Simulation summary

We ran DFT (r2SCAN) on DyCoIn$_{5}$(100) (P4/mmm, #123) (terminated by a half-occupied layer of In over DyCoIn$_{2}$) and found that its surface energy is 1.05 J m⁻². We ran HISS on Rb$_{3}$Mn$_{2}$Br$_{7}$(001) (I4/mmm, #139) (13.6 Å film) (remark: not the ground state; doubtful: it includes the strain energy of another functional's geometry) and found that its surface energy is 0.08 J m⁻². When the CuB3SeS3(010) surface (No. 12) is calculated with DFT (r2SCAN), the surface energy is 0.68 J m⁻². When Nb$_{5}$AlSb$_{2}$(110) (I4/mcm, #140) is calculated with r2SCAN+rVV10, the surface energy is 1.97 J m⁻². When the (111) surface of PbS2 (Fd-3m) is calculated with DFT (r2SCAN) (remark: may be polar), the surface energy is 0.39 J m⁻². When Ni$_{2}$Mn$_{3}$O$_{8}$(31$\bar{1}$) (C2/m, #12) (terminated by O over MnO$_{2}$) is calculated with r2SCAN+U, the surface energy is 1.23 J m⁻². When Cs$_{4}$Au(111) (Cmmm, #65) is calculated with r2SCAN+rVV10, the surface energy is 0.14 J m⁻². We ran DFT (r2SCAN) on the (100) surface of PaVO5 (P21/c) and found that its surface energy is 0.80 J m⁻².